Simulation summary

TaGa4 in Im-3m / PBEsol / unit cell volume 214.1 Å³ / number of atoms in the cell 10 / volume per atom 21.41 Å³
BaTiO3 in P63/mmc / PBEsol / unit cell volume (Z = 4) 268.9 Å³
RbMg2AsS in I-4m2 / optB88-vdW / unit cell volume 311.5 Å³ / number of formula units Z 2
Mg2HgZnS4 in P3m1 / r2SCAN / unit cell volume 181.3 Å³ / number of atoms in the cell 8 / volume per atom 22.67 Å³
GdCuSn in P63mc / PET-OMat-S (machine-learned potential) / unit cell volume 133.3 Å³ / number of formula units Z 2
AuI in F-43m / r2SCAN (remark: doubtful) / unit cell volume 269.0 Å³ / number of formula units Z 4
Ta3VW2N6 in Pmm2 / PET-OMAD-S (machine-learned potential) / unit cell volume 121.6 Å³ / number of atoms in the cell 12
Sr2PtNi3 in R-3m / r2SCAN / unit cell volume (hexagonal axes) 314.2 Å³ / number of formula units Z 3
rutile-type ZrO2 in P42/mnm / PBE / unit cell volume (Z = 2) 78.51 Å³
CaMgGe2 in Pnma / r2SCAN / unit cell volume (Z = 4) 355.0 Å³ / volume per atom 22.19 Å³
Sn2Te3 in R-3m / r²SCAN+rVV10 (remark: doubtful: it relaxed to a cell whose proportions differ from the given one's by over 8%) / unit cell volume (hexagonal axes, 30 atoms) 980.7 Å³
Ge2Si9C in P3m1 / PET-MAD-S 1.6 (machine-learned potential) / unit cell volume (12 atoms) 226.4 Å³
BaTh3Au2Ge4 in R-3m / r2SCAN / unit cell volume (hexagonal axes, 30 atoms) 799.2 Å³
Zr3ON in R32 / r2SCAN / unit cell volume (hexagonal axes, Z = 6) 432.7 Å³ / volume per atom 14.42 Å³
Ta7TiAu4 in I4mm / PBEsol / unit cell volume (24 atoms) 413.9 Å³
GeSi4C5 in Cm / r2SCAN / unit cell volume 212.6 Å³ / number of formula units Z 2 / volume per atom 10.63 Å³
Zn2SeTe in I-42d / HSE06 / unit cell volume 414.5 Å³ / number of atoms in the cell 16
Sr2Pd6P in C2/m / r2SCAN / unit cell volume 333.2 Å³ / number of atoms in the cell 18 / volume per atom 18.51 Å³
HfTiMnAu in P4mm / vdW-DF-cx / unit cell volume (Z = 1) 63.33 Å³ / volume per atom 15.83 Å³
Pd4Al3Ge in R3 / r2SCAN / unit cell volume (hexagonal axes) 349.7 Å³ / number of formula units Z 3
Th(CO3)2 in C2/c / r²SCAN+rVV10 / unit cell volume (Z = 4) 415.8 Å³
Fe3Se4 in Fd-3m / PBEsol (remark: not the ground state) / unit cell volume (Z = 8) 940.1 Å³
HfZrNb2Ge2 in I4mm / PBEsol / unit cell volume (12 atoms) 215.5 Å³ / volume per atom 17.96 Å³
TiAl in P4/nmm / r2SCAN / unit cell volume 65.16 Å³ / number of formula units Z 2 / volume per atom 16.29 Å³